Compound; Symmetry; Functional; Result
Ni6GeSi; P4/mmm; r2SCAN; resistivity times mean free path along worst axis 24.8 ×10⁻¹⁶ Ω m²
CaMg2Ag2; I4/mmm; r2SCAN; resistivity times mean free path along worst axis 12.4 ×10⁻¹⁶ Ω m²
LaPdZn3; Cmcm; r2SCAN; resistivity times mean free path along worst axis 37.9 ×10⁻¹⁶ Ω m²
HfCo8Zn3; P3m1; r2SCAN; "resistivity times mean free path along worst axis 12.8 ×10⁻¹⁶ Ω m²; spin polarisation of current 37 %"
La2Pd4AuAl3; P-4m2; r2SCAN; resistivity times mean free path along worst axis 32.8 ×10⁻¹⁶ Ω m²
La6FeIn2; I4/mmm; r2SCAN; resistivity times mean free path along worst axis 35.6 ×10⁻¹⁶ Ω m²
YFeRhSi2; I-4m2; r2SCAN; resistivity times mean free path along worst axis 23.5 ×10⁻¹⁶ Ω m²
VAu; C2/m; r2SCAN; resistivity times mean free path along worst axis 18.4 ×10⁻¹⁶ Ω m²
Ti3V2B6; Cmmm; r2SCAN; resistivity times mean free path along worst axis 18.8 ×10⁻¹⁶ Ω m²
NiZnSi; P4/nmm; r2SCAN; resistivity times mean free path along worst axis 9.34 ×10⁻¹⁶ Ω m²
YMnAl5; P4/mmm; r2SCAN; resistivity times mean free path along worst axis 21.2 ×10⁻¹⁶ Ω m²
BaMg9Ga2; I41/amd; r2SCAN; resistivity times mean free path along worst axis 30.7 ×10⁻¹⁶ Ω m²
Mg3RhIn4; I4/mmm; r2SCAN; resistivity times mean free path along worst axis 20.4 ×10⁻¹⁶ Ω m²
Co6IrPt; P-6m2; r2SCAN; "resistivity times mean free path along worst axis 11.6 ×10⁻¹⁶ Ω m²; spin polarisation of current 45 %"
Sc6PdP2Se3; C2/m; r2SCAN; resistivity times mean free path along worst axis 31.8 ×10⁻¹⁶ Ω m²
CuZnAl2; R-3m; r2SCAN; resistivity times mean free path along worst axis 13.9 ×10⁻¹⁶ Ω m²